{"compound": "triclinic CuCoSe6", "space_group": "P-1", "method": "r²SCAN", "main component V_zz of the EFG tensor at Cu [×10²¹ V/m²]": 0.99, "(V_xx − V_yy)/V_zz at the Cu site": 0.23, "modulus of the copper nuclear quadrupole coupling e²Qq/h [MHz]": 5.27, "highest NQR transition frequency for Cu [MHz]": 2.66, "main component V_zz of the EFG tensor at Co [×10²¹ V/m²]": 2.20, "(V_xx − V_yy)/V_zz at the Co site": 0.69}
{"compound": "tetragonal TiPdZn6", "space_group": "P4/mmm", "method": "r²SCAN", "main component V_zz of the EFG tensor at Ti [×10²¹ V/m²]": 1.42, "(V_xx − V_yy)/V_zz at the Ti site": 0.00, "modulus of the titanium nuclear quadrupole coupling e²Qq/h [MHz]": 8.50, "highest NQR transition frequency for Ti [MHz]": 1.82, "main component V_zz of the EFG tensor at Pd [×10²¹ V/m²]": -2.04, "(V_xx − V_yy)/V_zz at the Pd site": 0.00}
{"compound": "tetragonal Ti2Co2RhIrSi2", "space_group": "P-4m2", "method": "r²SCAN", "main component V_zz of the EFG tensor at Ti [×10²¹ V/m²]": 0.84, "(V_xx − V_yy)/V_zz at the Ti site": 0.96, "modulus of the titanium nuclear quadrupole coupling e²Qq/h [MHz]": 5.04, "highest NQR transition frequency for Ti [MHz]": 0.974, "main component V_zz of the EFG tensor at Rh [×10²¹ V/m²]": 0.09, "(V_xx − V_yy)/V_zz at the Rh site": 0.00}
{"compound": "tetragonal Sr2Pd4AuSb3", "space_group": "P-4m2", "method": "r²SCAN", "main component V_zz of the EFG tensor at Sr [×10²¹ V/m²]": -0.06}
{"compound": "monoclinic Bi(NO3)(SeO3)", "space_group": "C2/c", "method": "r2SCAN+rVV10", "main component V_zz of the EFG tensor at Bi [×10²¹ V/m²]": -24.7, "(V_xx − V_yy)/V_zz at the Bi site": 0.42, "modulus of the bismuth nuclear quadrupole coupling e²Qq/h [MHz]": 252, "highest NQR transition frequency for Bi [MHz]": 41.4, "main component V_zz of the EFG tensor at N [×10²¹ V/m²]": 0.64, "(V_xx − V_yy)/V_zz at the N site": 0.30}
{"compound": "monoclinic RhPt5B3", "space_group": "C2/m", "method": "r²SCAN", "main component V_zz of the EFG tensor at Rh [×10²¹ V/m²]": 1.63}
{"compound": "monoclinic Zn3In2F8", "space_group": "C2/m", "method": "r2SCAN+rVV10", "main component V_zz of the EFG tensor at In [×10²¹ V/m²]": -8.23, "(V_xx − V_yy)/V_zz at the In site": 0.09, "modulus of the indium nuclear quadrupole coupling e²Qq/h [MHz]": 154, "highest NQR transition frequency for In [MHz]": 25.6}
{"compound": "cubic Eu2Ru2O7", "space_group": "Fd-3m", "method": "r²SCAN", "main component V_zz of the EFG tensor at Ru [×10²¹ V/m²]": -14.3, "(V_xx − V_yy)/V_zz at the Ru site": 0.26, "modulus of the ruthenium nuclear quadrupole coupling e²Qq/h [MHz]": 159, "highest NQR transition frequency for Ru [MHz]": 47.1}
{"compound": "orthorhombic La2Pd6AsP", "space_group": "Pmmn", "method": "r²SCAN", "main component V_zz of the EFG tensor at La [×10²¹ V/m²]": 3.32, "(V_xx − V_yy)/V_zz at the La site": 0.38, "modulus of the lanthanum nuclear quadrupole coupling e²Qq/h [MHz]": 16.6, "highest NQR transition frequency for La [MHz]": 3.49, "main component V_zz of the EFG tensor at As [×10²¹ V/m²]": 4.18, "(V_xx − V_yy)/V_zz at the As site": 0.97}
{"compound": "monoclinic Cs4Rb2Zn2O5", "space_group": "C2/m", "method": "r²SCAN", "main component V_zz of the EFG tensor at Rb [×10²¹ V/m²]": -4.20, "(V_xx − V_yy)/V_zz at the Rb site": 0.51, "modulus of the rubidium nuclear quadrupole coupling e²Qq/h [MHz]": 13.6, "highest NQR transition frequency for Rb [MHz]": 7.07, "main component V_zz of the EFG tensor at Zn [×10²¹ V/m²]": 19.9, "(V_xx − V_yy)/V_zz at the Zn site": 0.22}
{"compound": "CsMnI3", "space_group": "P63/mmc", "method": "r2SCAN+U+rVV10", "main component V_zz of the EFG tensor at Cs [×10²¹ V/m²]": 2.27, "(V_xx − V_yy)/V_zz at the Cs site": 0.00, "modulus of the cesium nuclear quadrupole coupling e²Qq/h [MHz]": 0.188, "highest NQR transition frequency for Cs [MHz]": 0.040, "main component V_zz of the EFG tensor at Mn [×10²¹ V/m²]": -0.069, "(V_xx − V_yy)/V_zz at the Mn site": 0.08}
{"compound": "monoclinic Y2PtCu", "space_group": "P21/m", "method": "r²SCAN", "main component V_zz of the EFG tensor at Cu [×10²¹ V/m²]": -3.94, "(V_xx − V_yy)/V_zz at the Cu site": 0.60, "modulus of the copper nuclear quadrupole coupling e²Qq/h [MHz]": 21.0, "highest NQR transition frequency for Cu [MHz]": 11.1}
{"compound": "orthorhombic MgRhIn4", "space_group": "Pmma", "method": "r²SCAN", "main component V_zz of the EFG tensor at Mg [×10²¹ V/m²]": -1.77, "(V_xx − V_yy)/V_zz at the Mg site": 0.38, "modulus of the magnesium nuclear quadrupole coupling e²Qq/h [MHz]": 8.54, "highest NQR transition frequency for Mg [MHz]": 2.49}
{"compound": "orthorhombic SrPd3Si2", "space_group": "Imma", "method": "r²SCAN", "main component V_zz of the EFG tensor at Sr [×10²¹ V/m²]": 8.44, "(V_xx − V_yy)/V_zz at the Sr site": 0.21, "modulus of the strontium nuclear quadrupole coupling e²Qq/h [MHz]": 62.3, "highest NQR transition frequency for Sr [MHz]": 10.3, "main component V_zz of the EFG tensor at Si [×10²¹ V/m²]": 2.27, "(V_xx − V_yy)/V_zz at the Si site": 0.64}
{"compound": "Ti6NiGe2", "space_group": "P-62m", "method": "r²SCAN", "main component V_zz of the EFG tensor at Ni [×10²¹ V/m²]": 8.44, "(V_xx − V_yy)/V_zz at the Ni site": 0.07, "modulus of the nickel nuclear quadrupole coupling e²Qq/h [MHz]": 33.1, "highest NQR transition frequency for Ni [MHz]": 16.6, "main component V_zz of the EFG tensor at Ge [×10²¹ V/m²]": 8.75, "(V_xx − V_yy)/V_zz at the Ge site": 0.01}
{"compound": "orthorhombic YFe4B2", "space_group": "Cmmm", "method": "r²SCAN", "main component V_zz of the EFG tensor at Y [×10²¹ V/m²]": -7.44, "(V_xx − V_yy)/V_zz at the Y site": 0.04, "main component V_zz of the EFG tensor at B [×10²¹ V/m²]": 0.49, "(V_xx − V_yy)/V_zz at the B site": 0.07, "modulus of the boron nuclear quadrupole coupling e²Qq/h [MHz]": 0.477, "highest NQR transition frequency for B [MHz]": 0.239}